Simulation summary

MnCo2GaN [P4/mmm] by r2SCAN with spin–orbit coupling => spin magnetization 1.11 T